compound  space group  case  functional  percentage ratio of third-order to harmonic forces under classical thermal sampling  percentage contribution of four-phonon processes to the scattering of heat-carrying phonons  coherence contribution to lattice thermal conductivity in percent
MnLi₂SiO₄  Pc  temperature: 600 K  r2SCAN+U  24  10  14
Al₄C₂SeS  I-4  temperature: 600 K  r2SCAN  20  7  1